Simulation summary

Nb2N3 (space group Pnma, #62) | r2SCAN | net magnetic moment 0.00 μB/atom
CoNi (space group C2/m, #12) | vdW-DF-cx | net magnetic moment 1.14 μB/atom; vs lab value: Co0.5Ni0.5 (alloy, Fm-3m): saturation moment per atom 1.14 μB
CrGeO4 (space group P-421m, #113), fixed MoGeO4 cell | vdW-DF-cx | net magnetic moment 0.33 μB/atom
BaZn7O8 (space group P3m1, #156) | HSE06 | net magnetic moment 0.00 μB/atom
(010) Sr2InReO6 surface (space group P21/c, #14), 11.5 Å thick film | PBEsol (remark: doubtful: two programs disagree under PBEsol) | net magnetic moment 0.20 μB/atom
FePt4Au (space group P4/mmm, #123) | r2SCAN | net magnetic moment 0.71 μB/atom
GeCrF6 (space group R-3m, #166), fixed GeWF6 cell | r2SCAN | net magnetic moment 0.50 μB/atom
LiZn6IO4F12 (space group Pmmm, #47) | r2SCAN+rVV10 | net magnetic moment 0.00 μB/atom
La6PtAs2Se3 (space group C2/m) | r2SCAN+rVV10 | net magnetic moment 0.06 μB/atom
Mn3Rh2Te8 (space group C2/m) | r2SCAN+rVV10 | net magnetic moment 0.85 μB/atom
MgMnSe2 (space group P-4m2, #115), biaxially strained by +2% in the (001) plane | mTASK | net magnetic moment 1.25 μB/atom
Mg2Ni9O13 (space group C2/m, #12) | r2SCAN+U | net magnetic moment 0.42 μB/atom
beta-gallium monosulfide (space group P63/mmc, #194) | r2SCAN | net magnetic moment 0.00 μB/atom
Ni2RuRh2 (space group P-3m1) | r2SCAN | net magnetic moment 0.00 μB/atom
Fe5Ge3O12 (space group Fdd2) | r2SCAN+U | net magnetic moment 0.00 μB/atom
GdCuO2 (space group P63/mmc), at 4.5 GPa | PBEsol | net magnetic moment 1.75 μB/atom